Simulation summary

Within PET-OMat-S (machine-learned potential), Be2ZnAs2 (P3m1, trigonal) is found to have a cell volume of 88.97 Å³, a number of atoms in the cell of 5 and a volume per atom of 17.79 Å³.
La6Zr3O2 (I4/mmm) was studied in MACE-MPA-0 (machine-learned potential), where its unit cell volume equals 645.0 Å³ and its number of atoms in the cell equals 22.
cadmium germanium diarsenide (Pmm2, orthorhombic) was studied in DFT (PBEsol), where its cell volume (4 atoms) equals 100.9 Å³.
Within rVV10, Hf2TaS4Se2 (C2/m) is found to have a conventional cell volume of 410.5 Å³ and a number of atoms in the cell of 18.